Computed values

| Crystal | Symmetry | Method | Result |
|---|---|---|---|
| TaAg3 | P-6m2 | TM | unit cell volume (4 atoms) 68.21 Å³ |
| monoclinic Ca1 I4 Li2 | C2/m | PET-OMat-S (machine-learned potential) | cell volume V 530.8 Å³; number of formula units Z 2 |
| tetragonal Pt1 Ta4 Ti5 | P4/mmm | EAM (force field) | unit cell volume 175.9 Å³; number of atoms in the cell 10 |
| orthorhombic In4 Se3 | Pnnm | r2SCAN+rVV10 | unit cell volume 775.6 Å³; number of formula units Z 4 |
| tetragonal Ni2 Ru1 U1 | P4/mmm | r2SCAN | cell volume V 56.64 Å³; number of formula units Z 1 |
| rhombohedral Re4 V3 | R-3 | r2SCAN | unit cell volume (hexagonal axes, 42 atoms) 587.0 Å³ |
| Zn2SSe | P3m1 | rVV10 | unit cell volume (4 atoms) 87.28 Å³ |
| tetragonal La1 O8 Si2 Ta1 | I-4m2 | PBEsol | unit cell volume 281.8 Å³; number of atoms in the cell 24; volume per atom 11.74 Å³ |
| trigonal Cd2 I6 Zn1 | P-3m1 | PET-OMAD-S+D3(BJ) (machine-learned potential) | unit cell volume (Z = 1) 280.0 Å³ |
| trigonal Mg1 Mo1 O6 Te1 | P312 | LDA+U | volume of the conventional unit cell 103.6 Å³; number of atoms in the cell 9 |
| Sc4Te3SeS3 | C2 | PBEsol | volume of the conventional unit cell 510.6 Å³; number of formula units Z 2 |
| monoclinic Ga4 S7 Sn1 | Pc | OFR2 | volume of the conventional unit cell 551.5 Å³; number of atoms in the cell 24 |
| tetragonal Ag4 F2 Se1 | I4/mmm | HSE06+D3 | volume of the conventional unit cell 298.9 Å³; number of formula units Z 2 |
| monoclinic Bi1 Ge2 S5 Sb1 | Cm | PBEsol | volume of the conventional unit cell (18 atoms) 415.1 Å³; volume per atom 23.06 Å³ |
| rhombohedral Ba2BiTaO6 | - | r2SCAN | cell volume V (hexagonal axes) 473.7 Å³; number of atoms in the cell 30; volume per atom 15.79 Å³ |
| tetragonal Cr2 Ga4 Sc1 | I4/mmm | PBEsol | conventional cell volume (Z = 2) 200.1 Å³ |
| rhombohedral Al1 Ca1 S1 Sb1 | R3m | PET-OMat-S (machine-learned potential) | volume of the unit cell (hexagonal axes, Z = 3) 371.9 Å³ |
| chalcopyrite Ga0.5Al0.5N | - | PET-OMat-S (machine-learned potential) | conventional cell volume (16 atoms) 179.0 Å³ |
| orthorhombic Mo1 N4 Y2 | Imma | r2SCAN | unit cell volume 808.1 Å³; number of atoms in the cell 56 |
| InAl2As3 | Pmn21 | HSE06 | conventional cell volume 295.5 Å³; number of formula units Z 2; volume per atom 24.63 Å³ |
| triclinic K2 Li2 S4 Ti1 | P1 | LDA | unit cell volume 392.6 Å³; number of atoms in the cell 18 |
| trigonal Hf1 S1 Se1 | P3m1 | PBE+D3(BJ) | volume of the unit cell 68.56 Å³; number of atoms in the cell 3 |
| half-Heusler HfCoSb | F-43m | r2SCAN+rVV10 | unit cell volume 217.0 Å³; number of atoms in the cell 12; volume per atom 18.08 Å³ |
| Ga3AsP2 | Cmc21 | PET-OMat-S (machine-learned potential) | volume of the unit cell 523.3 Å³; number of atoms in the cell 24 |
| hexagonal Al1 Pd1 Ti1 | P-62m | MS-PBEl | volume of the unit cell (9 atoms) 141.1 Å³; volume per atom 15.68 Å³ |
| rhombohedral Nb | R-3m | GFN1-xTB (tight binding) | unit cell volume (hexagonal axes) 173.1 Å³; number of atoms in the cell 9; volume per atom 19.23 Å³ |
| tetragonal In2 P4 Sn1 Zn1 | I-42m | r2SCAN+rVV10 | volume of the conventional unit cell 382.4 Å³; number of atoms in the cell 16; volume per atom 23.90 Å³ |
| rhombohedral Ag2 Co1 Cu1 | R3m | PBEsol | cell volume (hexagonal axes) 167.3 Å³; number of formula units Z 3; volume per atom 13.94 Å³ |
| SnZnHg2S4 | P-42m | PET-OMat-S (machine-learned potential) | unit cell volume (Z = 1) 214.0 Å³; volume per atom 26.75 Å³ |
| rhombohedral Ag1 As2 K4 Rb1 | R-3m | PBEsol | cell volume V (hexagonal axes, Z = 3) 770.5 Å³ |
| monoclinic Pt3 S1 Se3 Te2 | Cm | rev-vdW-DF2 | volume of the conventional unit cell 406.6 Å³; number of formula units Z 2 |
| MgCd4O5 | I-4 | HSE06 | unit cell volume (20 atoms) 305.6 Å³ |